formula	symmetry	functional	result
La2NiGeN	P21/m	r2SCAN	electrons per atom (filled shells, Ge 4s) 1.4; band centre from the Fermi level (filled shells, Ge 4s) -8.12 eV; electrons per atom (filled shells, Ge 4p) 3.1; band centre from the Fermi level (filled shells, Ge 4p) -1.74 eV; electrons per atom (filled shells, N 2p) 4.0; band centre from the Fermi level (filled shells, N 2p) -3.23 eV
MgHfB4	P6/mmm	r2SCAN	colour CIELAB (L*) 66; colour CIELAB (a*) 3; colour CIELAB (b*) 0.00; colour CIELAB (C*) 3